Within MACE-MPA-0 (machine-learned potential), Bi2RuFeO6 in R3 is found to have a volume of the conventional unit cell (hexagonal axes) of 389.9 Å³, a number of atoms in the cell of 30 and a volume per atom of 13.00 Å³.

Within HSE, AuPd5Ta4 in #65 is found to have a unit cell volume (Z = 2) of 321.5 Å³.

Au5W in #189 was studied in LDA, where its volume of the unit cell equals 98.04 Å³, its number of formula units Z equals 1 and its volume per atom equals 16.34 Å³.

NaF in Pm-3m was studied in r²SCAN+rVV10, where its cell volume (2 atoms) equals 21.44 Å³.

CrBa2O5 in #12 was studied in r²SCAN, where its cell volume V equals 580.5 Å³ and its number of formula units Z equals 4.

Within r²SCAN+rVV10, K2PbCu2Br6 in C2/m is found to have a conventional cell volume of 699.8 Å³ and a number of atoms in the cell of 22.

HgRbF3 in #194 was studied in r²SCAN, where its conventional cell volume equals 209.8 Å³, its number of formula units Z equals 2 and its volume per atom equals 20.98 Å³.

ZrHfGe2Si2N8 in #6 was studied in PET-OMat-S+D3(BJ) (machine-learned potential), where its volume of the conventional unit cell equals 183.3 Å³, its number of formula units Z equals 1 and its volume per atom equals 13.10 Å³.

Bi2NiSrBa4 in #55 was studied in r²SCAN+rVV10, where its volume of the unit cell equals 628.6 Å³, its number of formula units Z equals 2 and its volume per atom equals 39.29 Å³.

LaKO2 in #194 was studied in LDA, where its unit-cell volume (Z = 2) equals 140.6 Å³.

Within PET-OMAD-S (machine-learned potential), NbTaLiNaO6 in #146 is found to have a unit-cell volume (hexagonal axes, 30 atoms) of 340.1 Å³.

AuRa2O4 in #139 was studied in r²SCAN, where its volume of the unit cell (Z = 2) equals 243.9 Å³.

Within PET-MAD-S 1.6 (machine-learned potential), BiBa4AsSb2O12 in #139 is found to have a cell volume V of 595.0 Å³, a number of formula units Z of 2 and a volume per atom of 14.87 Å³.

Within SCAN+rVV10, Heusler Ag2LaIn is found to have a cell volume of 364.7 Å³, a number of atoms in the cell of 16 and a volume per atom of 22.80 Å³.

Within LDA, KSbN2 in #227 is found to have a volume of the unit cell of 701.3 Å³ and a number of formula units Z of 8.

Within PW91, ordered Cd0.5Zn0.5S in #160 is found to have a volume of the unit cell (hexagonal axes) of 279.0 Å³ and a number of atoms in the cell of 12.

Al2CoLi in #225 was studied in r²SCAN, where its unit cell volume (Z = 4) equals 197.0 Å³.

Within r²SCAN, TiY10B16O3 in #164 is found to have a volume of the conventional unit cell of 362.1 Å³ and a number of atoms in the cell of 30.

Within B1WC, BiLaBa2O6 in #225 is found to have a volume of the unit cell of 671.8 Å³ and a number of formula units Z of 4.

Within GGA-PBE, Cd2Ca in #191 is found to have a unit cell volume of 79.79 Å³, a number of formula units Z of 1 and a volume per atom of 26.60 Å³.

cotunnite-type PbBr2 in Pnma was studied in LDA, where its volume of the conventional unit cell equals 338.0 Å³ and its number of formula units Z equals 4.

Fe2(PO4)(OH) in P31m was studied in r²SCAN+U, where its unit cell volume (54 atoms) equals 566.5 Å³ and its volume per atom equals 10.49 Å³.

Cs9C2N2I7 in #71 was studied in r²SCAN, where its unit-cell volume equals 2029 Å³, its number of atoms in the cell equals 40 and its volume per atom equals 50.72 Å³.

CuPdNi2Ge2 in P4mm was studied in MS1, where its unit cell volume (Z = 1) equals 78.64 Å³.